DFT results

HSE06 run on Pd3Rh3Sc5Y [Imm2, orthorhombic] finished: volume of the unit cell = 427.3 Å³, number of atoms in the cell = 24
r2SCAN run on Pb2Zn3CdO8 [R-3m, rhombohedral] finished: volume of the conventional unit cell (hexagonal axes) = 536.1 Å³, number of formula units Z = 3, volume per atom = 12.76 Å³
WC run on CaLiAs [P-6m2, hexagonal] finished: cell volume (Z = 1) = 62.96 Å³
r2SCAN run on Ti6Bi7BaO24 [P1, triclinic] finished: volume of the conventional unit cell (Z = 1) = 498.6 Å³
r2SCAN run on Ba5C2F2 [R-3m] finished: cell volume (hexagonal axes) = 995.8 Å³, number of atoms in the cell = 27, volume per atom = 36.88 Å³
PBEsol run on Ge2Sn [Imm2, orthorhombic] finished: unit-cell volume = 319.1 Å³, number of atoms in the cell = 12
PBEsol run on InSn [P-6m2] finished: volume of the unit cell (2 atoms) = 51.91 Å³
HSE06 run on SnGe3O8 [Cmmm, orthorhombic] finished: volume of the unit cell = 238.6 Å³, number of formula units Z = 2, volume per atom = 9.940 Å³
r2SCAN+rVV10 run on SnBiSe2I [Pnma, orthorhombic] finished: unit cell volume = 645.6 Å³, number of formula units Z = 4, volume per atom = 32.28 Å³
PBE run on dicobalt boride [I4/mcm, tetragonal] finished: conventional cell volume = 104.2 Å³, number of formula units Z = 4
MACE-MPA-0 (machine-learned potential) run on Zr3CN [R32] finished: cell volume V (hexagonal axes) = 451.7 Å³, number of atoms in the cell = 30
r2SCAN run on Mg4Zr5 [I4/mmm] finished: unit cell volume = 406.4 Å³, number of formula units Z = 2
PET-OMat-S (machine-learned potential) run on InAl2Y6Ag3 [Immm, orthorhombic] finished: cell volume V (24 atoms) = 594.3 Å³
r2SCAN run on mawsonite SnFe2Cu6S8 finished: volume of the unit cell = 304.8 Å³, number of atoms in the cell = 17
r2SCAN run on ZnAuCuGeSe4 [I-4, tetragonal] finished: unit cell volume = 370.0 Å³, number of atoms in the cell = 16, volume per atom = 23.13 Å³
BLYP+D3 run on Swarts reagent [Fm-3m, cubic] finished: unit cell volume (16 atoms) = 194.3 Å³, volume per atom = 12.15 Å³
PBE run on HoHg2 [P6/mmm] finished: volume of the conventional unit cell = 72.24 Å³, number of formula units Z = 1
r2SCAN+rVV10 run on LaYRu2Pb2Si2 [P-1] finished: unit cell volume = 342.9 Å³, number of atoms in the cell = 16
revPBE+D3 run on α-cuprous thiocyanate finished: unit-cell volume (32 atoms) = 499.8 Å³
PET-MAD-S 1.6 (machine-learned potential) run on PbGe [P6_3/mmc, hexagonal] (remark: doubtful: it relaxed to a cell whose proportions differ from the given one's by over 8%) finished: unit-cell volume (Z = 2) = 108.0 Å³
PBEsol run on GaY5 [P4/mmm, tetragonal] finished: conventional cell volume (Z = 1) = 168.9 Å³
MACE-MPA-0 (machine-learned potential) run on SnPdSc [F-43m, cubic] finished: unit-cell volume (Z = 4) = 268.0 Å³
r2SCAN run on NiMo [P4/mmm, tetragonal] finished: volume of the conventional unit cell = 25.86 Å³, number of atoms in the cell = 2, volume per atom = 12.93 Å³
r2SCAN+rVV10 run on PtCo3Ge4 [C2/m, monoclinic] finished: volume of the unit cell = 218.7 Å³, number of atoms in the cell = 16, volume per atom = 13.67 Å³
PBEsol run on Zr6Y2SO [Fm-3m, cubic] finished: cell volume = 850.1 Å³, number of atoms in the cell = 40
SevenNet-l3i5 (machine-learned potential) run on Ni6CoFe [R-3m, rhombohedral] finished: unit cell volume (hexagonal axes) = 260.8 Å³, number of formula units Z = 3
SCAN run on CsCl-type burnt lime finished: cell volume V = 24.44 Å³, number of atoms in the cell = 2
r2SCAN run on AgLi3Se2 [R-3m] (remark: doubtful) finished: unit cell volume (hexagonal axes) = 315.4 Å³, number of atoms in the cell = 18
r2SCAN+rVV10 run on HgNdCsTe3 [Cmcm, orthorhombic] finished: unit-cell volume = 913.9 Å³, number of formula units Z = 4
r2SCAN run on Zn8Zr4La [P6/mmm, hexagonal] finished: unit cell volume = 476.6 Å³, number of atoms in the cell = 26
r2SCAN run on iridium dinitride [P2_1/c, monoclinic] finished: volume of the conventional unit cell (12 atoms) = 111.0 Å³
PBEsol run on MgAgAs-type NiLuSb finished: unit-cell volume = 235.7 Å³, number of formula units Z = 4